Task: estimate the DFT (r2SCAN) result for Ba3As2P4N8O6 in P-1.
Answer: cell volume 315.6 Å³ and number of formula units Z 1

Q: What does MS1 give for ZrTaPt in P4/nmm?
A: The unit cell volume is 112.5 Å³ and the number of atoms in the cell is 6.